{"compound": "ordered AlAs0.75P0.25", "space_group": "P-43m", "method": "r2SCAN", "mean electron effective mass [electron masses]": 0.30}